Computed values

At the HSE06+D3(BJ) level, rhombohedral VSn2S6 (space group R-3) shows a unit-cell volume (hexagonal axes, 27 atoms) of 543.6 Å³.
According to DFT (r2SCAN), monoclinic TaVMoP3 (space group Cm) has a unit-cell volume of 174.8 Å³, a number of atoms in the cell of 12 and a volume per atom of 14.57 Å³.
According to r2SCAN+rVV10, KAcTe2 (space group Fm-3m) has a unit-cell volume (16 atoms) of 541.9 Å³.
According to r2SCAN+rVV10, monoclinic Tl2CeNp2S6 (space group C2/m) has a unit-cell volume of 638.9 Å³, a number of formula units Z of 2 and a volume per atom of 29.04 Å³.
According to DFT (PBEsol), tetragonal Nb2Ir2GaSb (space group I-42d) has a unit-cell volume of 447.8 Å³, a number of atoms in the cell of 24 and a volume per atom of 18.66 Å³.
According to DFT (r2SCAN), orthorhombic YPdSn (space group Pnma) has a unit-cell volume of 264.7 Å³ and a number of formula units Z of 4.
At the GFN1-xTB (tight binding) level, tetragonal InAl2PAs2 (space group I-4m2) shows a unit-cell volume of 279.2 Å³ and a number of atoms in the cell of 12.
At the DFT (r2SCAN) level, tetragonal SrNb4O6 (space group P4/mmm) shows a unit-cell volume (Z = 2) of 282.7 Å³.
At the hybrid DFT (HSE06) level, tetragonal VWRh6 (space group P4/mmm) shows a unit-cell volume of 108.4 Å³ and a number of formula units Z of 1.
At the DFT (r2SCAN) level, triclinic KAu(BrO3)4 (space group P1) shows a unit-cell volume of 301.5 Å³ and a number of atoms in the cell of 18.
At the DFT (r2SCAN) level, B19 TiPd shows a unit-cell volume of 62.20 Å³, a number of formula units Z of 2 and a volume per atom of 15.55 Å³.
According to DFT (PBEsol), orthorhombic Cu3AsSe4 (space group Fmm2) has a unit-cell volume (Z = 4) of 673.8 Å³.
At the BLYP level, SnTi3Se8 (space group P-4) (remark: doubtful: it relaxed to a cell whose proportions differ from the given one's by over 8%) shows a unit-cell volume of 437.5 Å³, a number of formula units Z of 1 and a volume per atom of 36.46 Å³.
According to DFT (r2SCAN), cubic Ti3CdN (space group Pm-3m) has a unit-cell volume (Z = 1) of 72.40 Å³.
At the r2SCAN+D4 level, rhombohedral Zr2Se3 (space group R3m) shows a unit-cell volume (hexagonal axes) of 352.7 Å³, a number of atoms in the cell of 15 and a volume per atom of 23.51 Å³.
According to DFT (PBE), monoclinic Ta3TiGe2Si6 (space group C2) has a unit-cell volume (24 atoms) of 360.1 Å³.